crystal	space group	functional	result
indium gallium arsenide (In4GaAs5)	#44	GGA-PBE	unit cell volume 567.9 Å³; number of formula units Z 2
W8Pt	I4/mmm	r²SCAN	unit cell volume (Z = 2) 287.7 Å³